Simulation summary

| formula | space group | functional | remark | result |
|---|---|---|---|---|
| lead metatantalate (PbTa2O6) | C2/m | DFT-PBEsol | - | unit cell volume 265.5 Å³; number of formula units Z 2 |
| Ba-Au compound BaAu5 | P6/mmm | DFT (LDA) | - | unit cell volume (6 atoms) 124.9 Å³ |
| ruthenium silver phosphide (RuAgP) | F-43m | DFT (LDA) | - | unit cell volume 176.9 Å³; number of atoms in the cell 12 |
| vanadium molybdenum telluride (VMoTe4) | P-6m2 | rev-vdW-DF2 | - | unit cell volume 151.1 Å³; number of atoms in the cell 6 |
| chromium iron sulfide (Cr3FeS4) | I-42m | DFT-r2SCAN | doubtful: the cell isn't fully relaxed | unit cell volume 331.4 Å³; number of atoms in the cell 16 |
| cesium lanthanum scandium sulfide (Cs3LaSc2S6) | Cm | DFT-r2SCAN | - | unit cell volume (Z = 2) 677.9 Å³; volume per atom 28.25 Å³ |
| Mg-Mn-Cu compound Mg14MnCu | P-6m2 | DFT-r2SCAN | - | unit cell volume 335.2 Å³; number of atoms in the cell 16 |
| In-Sn compound In2Sn7 | P-31m | DFT-r2SCAN | - | unit cell volume 245.3 Å³; number of atoms in the cell 9; volume per atom 27.26 Å³ |
| SnSi3O8 | P2/m | PET-OMAD-S (machine-learned potential) | - | unit cell volume 106.4 Å³; number of formula units Z 1; volume per atom 8.867 Å³ |
| Y3ScGeBiTe2 | Pm | optB88-vdW | - | unit cell volume 224.9 Å³; number of atoms in the cell 8 |
| tantalum silicide (TaSi) | I41/amd | mBEEF | - | unit cell volume (8 atoms) 119.7 Å³ |
| tungsten trioxide (WO3) | Pm-3m | PET-OMAD-S (machine-learned potential) | - | unit cell volume (Z = 1) 55.13 Å³ |
| lanthanum thallium telluride (La2TlTe) | Cmcm | BEEF-vdW | - | unit cell volume 553.0 Å³; number of formula units Z 4; volume per atom 34.57 Å³ |
| ordered In0.75Al0.25N | R3m | GFN1-xTB (tight binding) | - | unit cell volume (hexagonal axes, 24 atoms) 386.3 Å³ |
| Ta4Cr3 | I4/mmm | DFT-PBEsol | - | unit cell volume 207.7 Å³; number of formula units Z 2 |
| GaAlNP | P3m1 | DFT-PBEsol | - | unit cell volume 121.1 Å³; number of atoms in the cell 8; volume per atom 15.14 Å³ |
| magnesium zinc tin oxide (Mg2ZnSnO4) | C2/m | mBEEF | - | unit cell volume (16 atoms) 186.4 Å³; volume per atom 11.65 Å³ |
| cobalt bismuth sulfide (CoBiS) | Pmn21 | r2SCAN-L | - | unit cell volume 110.7 Å³; number of formula units Z 2 |
| barium nickel osmium oxide (Ba2NiOsO6) | Fm-3m | SevenNet-0 (machine-learned potential) | - | unit cell volume (Z = 4) 542.7 Å³; volume per atom 13.57 Å³ |
| SnSiAs2 | I-42d | TPSS | - | unit cell volume 381.5 Å³; number of formula units Z 4 |
| barium magnesium germanide (Ba2Mg3Ge4) | C2/m | DFT-r2SCAN | - | unit cell volume 912.6 Å³; number of formula units Z 4 |
| silver mercury indium selenide (AgHgInSe3) | Cm | PET-OMat-S (machine-learned potential) | - | unit cell volume (Z = 2) 355.7 Å³ |
| rubidium fluoride (RbF) | Pm-3m | r2SCAN+rVV10 | - | unit cell volume 37.42 Å³; number of atoms in the cell 2; volume per atom 18.71 Å³ |
| LiLaTi2O6 | P4/mmm | DFT-PBEsol | - | unit cell volume 114.4 Å³; number of formula units Z 1 |